Calculated properties

LuSc2Co3C6 (C2) by MACE-MPA-0 (machine-learned potential) → shear modulus (VRH average) 100.8 GPa, Young's modulus (Voigt–Reuss–Hill average) 255.5 GPa, maximum zone-centre vibrational frequency of the computational cell 1248 cm^-1, mixing enthalpy with respect to Amm2 ScCoC2 and Amm2 LuCoC2 9.325 meV atom⁻¹, isotropic Poisson ratio (VRH) 0.267, longitudinal sound speed in the polycrystalline material 6.965 km/s